According to BEEF-vdW, La$_3$Ag$_2$NiGa$_3$ (space group P-62m, no. 189) has a unit-cell volume of 209.9 Å³ and a number of formula units Z of 1.